Simulation summary

Na3O3Sb in I-43m was studied in DFT (PBEsol), where its cell volume equals 853.2 Å³, its number of atoms in the cell equals 56 and its volume per atom equals 15.24 Å³. Ga2PSb in P-4m2 was studied in PET-OMAD-S (machine-learned potential), where its cell volume equals 96.03 Å³, its number of formula units Z equals 1 and its volume per atom equals 24.01 Å³.